Calculated properties

formula & symmetry & theory & unit-cell volume (Z = 1) [Å³] \\
\hline
CaRu$_{2}$BSn$_{2}$ & P4/mmm & LDA & 105.6 \\